First-principles data

orthorhombic SrZn2Al5 [Immm] | DFT (r2SCAN) | elastic constant C11: 77.0 GPa | elastic constant C12: 51.9 GPa | elastic constant C13: 45.5 GPa | elastic constant C22: 156 GPa | elastic constant C23: 35.9 GPa | elastic constant C33: 114 GPa
cubic Ca3Fe4P4 [I-43m] | DFT (r2SCAN) | elastic constant C11: 164 GPa | elastic constant C12: 27.1 GPa | elastic constant C44: 43.7 GPa
orthorhombic Ca2PtH4 [Pmmn] | DFT (r2SCAN) | elastic constant C11: 107 GPa | elastic constant C12: 16.9 GPa | elastic constant C13: 33.6 GPa | elastic constant C22: 102 GPa | elastic constant C23: 17.9 GPa | elastic constant C33: 99.2 GPa
La3NiGaS7 [P63] | r²SCAN and HSE06 | elastic constant C11: 105 GPa | elastic constant C12: 33.9 GPa | elastic constant C13: 48.4 GPa | elastic constant C33: 62.1 GPa | elastic constant C44: 35.0 GPa
thenardite-type cadmium orthosilicate | DFT (r2SCAN) | elastic constant C44: 24.4 GPa | elastic constant C55: 56.5 GPa | elastic constant C66: 42.4 GPa
monoclinic La2N2Se [C2/c] | DFT (r2SCAN) | elastic constant C44: 50.0 GPa | elastic constant C55: 54.8 GPa | elastic constant C66: 61.3 GPa | elastic constant C15: 5.9 GPa | elastic constant C25: -3.4 GPa | elastic constant C35: 20.8 GPa
monoclinic Sr2GeTe2S2 [P2_1/m] | r²SCAN+rVV10 | elastic constant C46: -2.0 GPa
monoclinic InSb2S4Cl [C2/m] | r²SCAN+rVV10 | elastic constant C11: 49.5 GPa | elastic constant C12: 29.5 GPa | elastic constant C13: 23.4 GPa | elastic constant C22: 97.6 GPa | elastic constant C23: 21.0 GPa | elastic constant C33: 45.8 GPa
triclinic C8H22MnSi2 [P-1] | r²SCAN+rVV10 | elastic constant C44: 6.2 GPa | elastic constant C55: 6.6 GPa | elastic constant C66: 4.6 GPa | elastic constant C14: 0.7 GPa | elastic constant C15: -0.5 GPa | elastic constant C16: -0.2 GPa
tetragonal SrVMnP2 [I-4m2] | DFT (r2SCAN) | elastic constant C11: 132 GPa | elastic constant C12: 32.6 GPa | elastic constant C13: 38.6 GPa | elastic constant C33: 93.6 GPa | elastic constant C44: 27.4 GPa | elastic constant C66: 52.6 GPa
Ag6ZrF12 [R-3] | DFT (r2SCAN) | elastic constant C11: 69.9 GPa | elastic constant C12: 50.9 GPa | elastic constant C13: 53.0 GPa | elastic constant C33: 86.6 GPa | elastic constant C44: 8.5 GPa | elastic constant C14: -0.6 GPa
BaCa2VF8 [P2/m] | r²SCAN+U | elastic constant C44: 31.0 GPa | elastic constant C55: 19.5 GPa | elastic constant C66: 30.5 GPa | elastic constant C15: -18.8 GPa | elastic constant C25: -0.8 GPa | elastic constant C35: -4.2 GPa
trigonal Nb2CSe2 [P-3m1] | r²SCAN+rVV10 | elastic constant C11: 257 GPa | elastic constant C12: 50.8 GPa | elastic constant C13: 20.2 GPa | elastic constant C33: 71.5 GPa | elastic constant C44: 22.4 GPa
monoclinic TlNiCo3O8 [C2/m] | r²SCAN+U | elastic constant C44: 23.3 GPa | elastic constant C55: 32.8 GPa | elastic constant C66: 93.0 GPa | elastic constant C15: 12.5 GPa | elastic constant C25: -2.7 GPa | elastic constant C35: 18.8 GPa
monoclinic PdAu6Al2 [C2/m] | DFT (r2SCAN) | elastic constant C11: 152 GPa | elastic constant C12: 135 GPa | elastic constant C13: 108 GPa | elastic constant C22: 160 GPa | elastic constant C23: 120 GPa | elastic constant C33: 162 GPa
orthorhombic Mg7Pt2Au2 [Imm2] | DFT (r2SCAN) | elastic constant C11: 122 GPa | elastic constant C12: 75.6 GPa | elastic constant C13: 68.0 GPa | elastic constant C22: 109 GPa | elastic constant C23: 55.5 GPa | elastic constant C33: 85.5 GPa